Simulation summary

PET-OMAD-S (machine-learned potential) gives SrP (Fm-3m) a unit-cell volume (8 atoms) of 230.9 Å³.
rigid-ion Morse (force field) predicts that ZrAl2CaO6 (R32) has a unit-cell volume (hexagonal axes, 30 atoms) of 298.4 Å³ and a volume per atom of 9.947 Å³.
PBE+D3(BJ) gives CrMoO5S (Pm) a unit-cell volume (Z = 1) of 137.2 Å³.
MACE-MPA-0+D3(BJ) (machine-learned potential) predicts that Sr2TeI2 (C2/m) has a unit-cell volume of 407.4 Å³ and a number of formula units Z of 2.
HSE06 gives Hf2CAs (R3m) a unit-cell volume (hexagonal axes) of 190.1 Å³ and a number of atoms in the cell of 12.
r²SCAN gives PbTi4O9 (C2) a unit-cell volume of 384.5 Å³, a number of atoms in the cell of 28 and a volume per atom of 13.73 Å³.
r²SCAN gives Zn4TeSe3 (I-42m) a unit-cell volume (16 atoms) of 385.8 Å³.
PET-MAD-S 1.6+D3(BJ) (machine-learned potential) gives Zn2Be2S3Se (P3m1) a unit-cell volume of 139.5 Å³, a number of formula units Z of 1 and a volume per atom of 17.44 Å³.
r²SCAN predicts that Ta2N (P-3m1) has a unit-cell volume of 40.05 Å³ and a number of formula units Z of 1.
r²SCAN+rVV10 gives CrSe2 (P-3m1) a unit-cell volume (3 atoms) of 60.78 Å³.
MACE-MPA-0 (machine-learned potential) predicts that ScInO3 (R3c) has a unit-cell volume (hexagonal axes, Z = 6) of 378.7 Å³ and a volume per atom of 12.62 Å³.
r²SCAN predicts that aluminate sodalite Al6Sr4O12S has a unit-cell volume (46 atoms) of 797.6 Å³.